Task: estimate the r²SCAN+U, scaled to measurement result for As1 Bi1 Ca2 O6 (Cmc21).
Answer: r2SCAN+U-derived photon energy of Mn(II) emission 1.93 eV